Calculated properties

According to r2SCAN+rVV10, CsHoCdTe3 (space group Cmcm) has a vibrational free energy (50 K) of 15 meV/atom, a vibrational free energy (100 K) of 5 meV/atom, a vibrational free energy (200 K) of -28 meV/atom, a vibrational free energy (298 K) of -74 meV/atom, a vibrational free energy (600 K) of -258 meV/atom and a vibrational free energy (1000 K) of -562 meV/atom.
At the DFT-r2SCAN level, orthorhombic dicalcium silicide (space group Pnma) shows a vibrational free energy (50 K) of 32 meV/atom, a vibrational free energy (100 K) of 28 meV/atom, a vibrational free energy (200 K) of 11 meV/atom, a vibrational free energy (298 K) of -18 meV/atom, a vibrational free energy (600 K) of -148 meV/atom and a vibrational free energy (1000 K) of -380 meV/atom.
At the DFT-r2SCAN level, Mn2RhSe4 (space group Cm) shows a vibrational free energy (50 K) of 27 meV/atom, a vibrational free energy (100 K) of 23 meV/atom, a vibrational free energy (298 K) of -31 meV/atom, a vibrational free energy (600 K) of -174 meV/atom and a vibrational free energy (1000 K) of -423 meV/atom.
According to DFT-r2SCAN, 5H-CaAlSi has a vibrational free energy (50 K) of 41 meV/atom, a vibrational free energy (100 K) of 38 meV/atom, a vibrational free energy (200 K) of 24 meV/atom, a vibrational free energy (298 K) of -1 meV/atom, a vibrational free energy (600 K) of -117 meV/atom and a vibrational free energy (1000 K) of -330 meV/atom.
At the r2SCAN+rVV10 level, Sr<sub>2</sub>SiTe<sub>2</sub>Se<sub>2</sub> (space group P2<sub>1</sub>/m) shows a vibrational free energy (50 K) of 25 meV/atom, a vibrational free energy (100 K) of 18 meV/atom, a vibrational free energy (200 K) of -10 meV/atom, a vibrational free energy (298 K) of -48 meV/atom, a vibrational free energy (600 K) of -208 meV/atom and a vibrational free energy (1000 K) of -480 meV/atom.
At the DFT-r2SCAN level, TiRhAs (space group Pnma) shows a vibrational free energy (50 K) of 35 meV/atom, a vibrational free energy (100 K) of 33 meV/atom, a vibrational free energy (200 K) of 17 meV/atom, a vibrational free energy (298 K) of -9 meV/atom, a vibrational free energy (600 K) of -131 meV/atom and a vibrational free energy (1000 K) of -351 meV/atom.
At the DFT-r2SCAN level, Sc<sub>2</sub>Ti<sub>2</sub>O<sub>7</sub> (space group C2/m) shows a vibrational free energy (50 K) of 72 meV/atom, a vibrational free energy (100 K) of 71 meV/atom, a vibrational free energy (200 K) of 63 meV/atom, a vibrational free energy (298 K) of 49 meV/atom, a vibrational free energy (600 K) of -31 meV/atom and a vibrational free energy (1000 K) of -191 meV/atom.
At the DFT-r2SCAN level, Sr<sub>2</sub>Ag(BO<sub>3</sub>)<sub>2</sub> (space group C2/m) shows a vibrational free energy (50 K) of 82 meV/atom, a vibrational free energy (100 K) of 80 meV/atom, a vibrational free energy (200 K) of 69 meV/atom, a vibrational free energy (298 K) of 51 meV/atom, a vibrational free energy (600 K) of -38 meV/atom and a vibrational free energy (1000 K) of -208 meV/atom.
At the r2SCAN+rVV10 level, CaAl<sub>4</sub>Te<sub>7</sub> (space group Pmn2<sub>1</sub>) shows a vibrational free energy (50 K) of 29 meV/atom, a vibrational free energy (100 K) of 23 meV/atom, a vibrational free energy (200 K) of -2 meV/atom, a vibrational free energy (298 K) of -37 meV/atom, a vibrational free energy (600 K) of -187 meV/atom and a vibrational free energy (1000 K) of -445 meV/atom.
At the DFT-r2SCAN level, barium zinc pyrophosphate (space group P-1) shows a vibrational free energy (50 K) of 86 meV/atom, a vibrational free energy (100 K) of 84 meV/atom, a vibrational free energy (200 K) of 75 meV/atom, a vibrational free energy (298 K) of 58 meV/atom, a vibrational free energy (600 K) of -25 meV/atom and a vibrational free energy (1000 K) of -186 meV/atom.
At the r2SCAN+U level, MgV5O12 (space group P1) shows a vibrational free energy (50 K) of 74 meV/atom, a vibrational free energy (100 K) of 72 meV/atom, a vibrational free energy (200 K) of 63 meV/atom, a vibrational free energy (298 K) of 47 meV/atom, a vibrational free energy (600 K) of -36 meV/atom and a vibrational free energy (1000 K) of -201 meV/atom.
At the r2SCAN+rVV10 level, CuInSnSe<sub>4</sub> (space group I-4) shows a vibrational free energy (50 K) of 24 meV/atom, a vibrational free energy (100 K) of 18 meV/atom, a vibrational free energy (200 K) of -6 meV/atom, a vibrational free energy (298 K) of -43 meV/atom, a vibrational free energy (600 K) of -197 meV/atom and a vibrational free energy (1000 K) of -461 meV/atom.
At the r2SCAN+rVV10 level, C<sub>8</sub>H<sub>4</sub>CuN<sub>4</sub>NiS<sub>4</sub> (space group P4<sub>2</sub>/mmc) shows a vibrational free energy (50 K) of 152 meV/atom, a vibrational free energy (100 K) of 150 meV/atom, a vibrational free energy (200 K) of 143 meV/atom, a vibrational free energy (298 K) of 131 meV/atom, a vibrational free energy (600 K) of 69 meV/atom and a vibrational free energy (1000 K) of -55 meV/atom.
At the r2SCAN+rVV10 level, MgSiS<sub>3</sub> (space group P2<sub>1</sub>/m) shows a vibrational free energy (50 K) of 51 meV/atom, a vibrational free energy (100 K) of 48 meV/atom, a vibrational free energy (200 K) of 36 meV/atom, a vibrational free energy (298 K) of 15 meV/atom, a vibrational free energy (600 K) of -89 meV/atom and a vibrational free energy (1000 K) of -284 meV/atom.
At the DFT-r2SCAN level, AgCu<sub>2</sub>PS<sub>4</sub> (space group I-42m) shows a vibrational free energy (50 K) of 39 meV/atom, a vibrational free energy (100 K) of 35 meV/atom, a vibrational free energy (200 K) of 17 meV/atom, a vibrational free energy (298 K) of -11 meV/atom, a vibrational free energy (600 K) of -139 meV/atom and a vibrational free energy (1000 K) of -366 meV/atom.
At the r2SCAN+rVV10 level, HfTe5 (space group Cmcm) shows a vibrational free energy (50 K) of 18 meV/atom, a vibrational free energy (100 K) of 10 meV/atom, a vibrational free energy (200 K) of -20 meV/atom, a vibrational free energy (298 K) of -62 meV/atom, a vibrational free energy (600 K) of -235 meV/atom and a vibrational free energy (1000 K) of -524 meV/atom.